Task: estimate the r2SCAN+U result for FeBaSiO₄ [Cc, No. 9].
Answer: cell volume 424.5 Å³ and number of atoms in the cell 28

Task: estimate the PBEsol result for BaInSnH [P3m1].
Answer: cell volume (4 atoms) 101.8 Å³

Task: estimate the HSE06+D3(BJ) result for ZrSnTe4 [P2/m].
Answer: cell volume (Z = 1) 177.2 Å³ and volume per atom 29.54 Å³

Task: estimate the PET-OMat-S (machine-learned potential) result for Al5S6 [C2/m].
Answer: cell volume (22 atoms) 391.5 Å³

Q: What does SevenNet-0 (machine-learned potential) give for ZnAl₂GeO₆ [R3, No. 146]?
A: The cell volume (hexagonal axes, 30 atoms) is 283.1 Å³.

Q: What does SevenNet-0 (machine-learned potential) give for AuAgO₂ [Cmcm, No. 63]?
A: The cell volume (Z = 4) is 262.5 Å³.

Task: estimate the mBEEF result for ScCu2Zn [Fm-3m].
Answer: cell volume 234.1 Å³, number of formula units Z 4 and volume per atom 14.63 Å³

Task: estimate the PBEsol result for Al₄Ca [I4/mmm, No. 139].
Answer: cell volume (Z = 2) 206.8 Å³

Q: What does PBEsol give for CdZnTe₂ [P4̄m2, No. 115]?
A: The cell volume is 124.3 Å³, the number of formula units Z is 1 and the volume per atom is 31.09 Å³.

Task: estimate the OFR2 result for Nb₅TaN₆ [R32, No. 155].
Answer: cell volume (hexagonal axes) 387.4 Å³, number of formula units Z 3 and volume per atom 10.76 Å³

Q: What does r2SCAN give for ZnPtIrMn [P4mm, No. 99]?
A: The cell volume (4 atoms) is 56.08 Å³.

Q: What does r2SCAN+rVV10 give for lithium gallium ditelluride [P3m1, No. 156]?
A: The cell volume (Z = 1) is 115.1 Å³ and the volume per atom is 28.77 Å³.

Task: estimate the r2SCAN result for Ir₄Ru₅Nb₄ [I4/m, No. 87].
Answer: cell volume (Z = 2) 390.0 Å³ and volume per atom 15.00 Å³

Task: estimate the PBEsol+D3 result for InTe [P63/mmc].
Answer: cell volume (Z = 4) 278.8 Å³

Task: estimate the r2SCAN result for ZrTi3Cr2Mn6 [P3m1].
Answer: cell volume (12 atoms) 175.8 Å³

Task: estimate the r2SCAN result for WRb₄O₅ [Cm, No. 8].
Answer: cell volume 447.4 Å³, number of atoms in the cell 20 and volume per atom 22.37 Å³

Q: What does r2SCAN give for Sn₂Pt₃Mg₂ [P4̄m2, No. 115]?
A: The cell volume is 129.8 Å³ and the number of formula units Z is 1.

Task: estimate the r2SCAN result for Sn₄GaBa [P3m1, No. 156].
Answer: cell volume 174.4 Å³ and number of atoms in the cell 6

Task: estimate the HSE06 result for PtKRbC₂ [P3m1, No. 156].
Answer: cell volume 127.7 Å³ and number of atoms in the cell 5

Task: estimate the LAK result for Mo2NbN3 [P-6].
Answer: cell volume 68.24 Å³ and number of atoms in the cell 6

Task: estimate the r2SCAN+rVV10 result for HfVPtS6 [P3m1].
Answer: cell volume 176.8 Å³ and number of atoms in the cell 9

Q: What does PBEsol give for Ti2Mo2CN [I-4m2]?
A: The cell volume (Z = 2) is 148.5 Å³.

Q: What does PBEsol give for Ti₄Si₃C [Fmmm, No. 69]?
A: The cell volume is 429.6 Å³ and the number of atoms in the cell is 32.

Task: estimate the r2SCAN result for CoMnYSi₂ [P4/nmm, No. 129].
Answer: cell volume (10 atoms) 155.2 Å³